Calculations on InGaN2 [P3m1] with PET-MAD-S 1.6+D3(BJ) (machine-learned potential) yield a cell volume V of 53.27 Å³, a number of formula units Z of 1 and a volume per atom of 13.32 Å³.
Calculations on Hf3Ta2Si3B [P63/mcm] with r2SCAN yield a unit cell volume (Z = 2) of 282.8 Å³.